DFT results

crystal	symmetry	theory	energy of formation [eV/atom]
CdPo	F-43m	PET-MAD-S 1.6 (machine-learned potential)	-0.37
GaAl2InAs2PSb	Pm	LDA	-0.29